Computed values

Au₄Ag₂Pt₃ (#8); r²SCAN+rVV10; unit cell volume (Z = 2): 295.0 Å³; volume per atom: 16.39 Å³
Zn₂CuBa (#166); DFT (PBEsol); unit cell volume (hexagonal axes): 271.3 Å³; number of formula units Z: 3; volume per atom: 22.60 Å³
CsP₂ (#11); r²SCAN+rVV10; unit-cell volume: 218.6 Å³; number of formula units Z: 2
ZnPt₂CaSi (#129); r2SCAN meta-GGA; unit cell volume (10 atoms): 178.2 Å³; volume per atom: 17.82 Å³
GaCuLi₂F₆ (#12); SevenNet-l3i5 (machine-learned potential); volume of the unit cell: 241.9 Å³; number of atoms in the cell: 20; volume per atom: 12.09 Å³
Nb₆CN₅ (#162); r2SCAN meta-GGA; unit cell volume (12 atoms): 128.7 Å³; volume per atom: 10.72 Å³
PuPaO₆ (#87); r2SCAN meta-GGA; unit cell volume (Z = 2): 287.7 Å³; volume per atom: 17.98 Å³
Ta2TiMoSi4 (Pmm2); DFT (PBEsol); volume of the unit cell: 120.4 Å³; number of atoms in the cell: 8
Tl₂NaK₃I₆ (#12); r²SCAN+rVV10; conventional cell volume: 986.9 Å³; number of formula units Z: 2
Lu₂EuS₃ (#164); r2SCAN meta-GGA; unit cell volume (6 atoms): 125.6 Å³
ZrHfGe₂As₂ (#99); DFT (PBEsol); unit cell volume (6 atoms): 109.1 Å³
Ag₂B₂TeSe₃ (#5); r2SCAN meta-GGA; volume of the unit cell: 323.4 Å³; number of formula units Z: 2